At the r2SCAN+rVV10 level, C18H8N4Se2Te2 [No. 2] shows a 450 nm reflectance of 12 %, a 550 nm reflectance of 12 %, a 633 nm reflectance of 25 % and a 650 nm reflectance of 24 %.

At the r2SCAN level, Mg4In5Sn2 [No. 10] shows a 450 nm reflectance of 76 %, a 550 nm reflectance of 83 %, a 633 nm reflectance of 86 % and a 650 nm reflectance of 86 %.

At the r2SCAN level, Bi4Au3O12 [No. 204] shows a 450 nm reflectance of 20 %, a 550 nm reflectance of 32 %, a 633 nm reflectance of 22 % and a 650 nm reflectance of 20 %.

According to r2SCAN, LaY5In6 [No. 71] has a 450 nm reflectance of 61 %, a 550 nm reflectance of 62 %, a 633 nm reflectance of 61 % and a 650 nm reflectance of 61 %.